First-principles data

Calculations on ilmenite-type MnO3Sn with DFT-HSE06 (remark: without scattering by spins) yield a phonon thermal conductivity along a at room temperature from the BTE with HSE06 force constants of 8.76 W/(m K), a lattice thermal conductivity along the b axis at room temperature from the Boltzmann transport equation with HSE06 of 8.76 W/(m K), a phonon thermal conductivity along c at room temperature from Boltzmann transport calculations with the HSE06 hybrid functional of 6.61 W/(m K), a directionally averaged lattice thermal conductivity κL of the isotopically pure crystal at room temperature from the HSE06 phonon BTE of 8.11 W/(m K) and a largest principal value of the lattice thermal conductivity tensor at room temperature (HSE06, phonon BTE) of 8.76 W/(m K).
Calculations on Mg2S3Zn (space group Cc) with DFT-HSE06 yield a phonon thermal conductivity along a at room temperature from the BTE with HSE06 force constants of 13.42 W/(m K), a lattice thermal conductivity along the b axis at room temperature from the Boltzmann transport equation with HSE06 of 11.60 W/(m K), a phonon thermal conductivity along c at room temperature from Boltzmann transport calculations with the HSE06 hybrid functional of 13.69 W/(m K), a Λ at κ_cum/κL = 0.5 (HSE06 phonon BTE, 300 K) of 111.8 nm, a directionally averaged lattice thermal conductivity κL of the isotopically pure crystal at room temperature from the HSE06 phonon BTE of 13.27 W/(m K) and a Γ_4ph/Γ_total of heat-carrying modes (300 K, BTE, HSE06) of 8.0 %.